First-principles data

Q: What does r2SCAN with HSE06 band edges give for Cr on Cu's site in Y3CuGeSe7 (P63) (remark: further charges may be stable)?
A: The zero-phonon energy for hole capture at a centre of charge +1 is 1.09 eV, the Franck–Condon relaxation energy on hole trapping by the +1 charge state is 0.54 eV, the mean phonon energy ħω for hole capture at q = +1 is 17 meV, the HR factor S, lower limit (h⁺ capture, charge state +1) is 32.6, the classical activation energy for non-radiative capture of a hole by the defect with charge +1 is 0.14 eV and the vertical emission energy for radiative hole capture by the +1 state is 0.55 eV.